Crystal; Space group; Case; Method; Result
TiPd2Sb; P4/mmm, no. 123; As substituting for Sb, site fraction 1/8; r2SCAN; substitution energy -0.1 eV
In7Te10; R32, no. 155; at a temperature of 300 K; r2SCAN+rVV10; "lattice thermal conductivity 0.57 W/(m K); isotopically pure lattice thermal conductivity 0.57 W/(m K); lattice thermal conductivity in 100 nm grains 0.36 W/(m K); lattice thermal diffusivity 0.52 mm²/s; isochoric heat capacity 1.11 MJ/(m³ K); heat capacity weighted anharmonic linewidth percent of frequency 2.3"
C12H4B2Br2Cl4; C2/c, no. 15; -; r2SCAN+rVV10; calculated least direct gap 2.10 eV
Ca2La2O5; P-1, no. 2; -; r2SCAN; calculated band gap 3.9 eV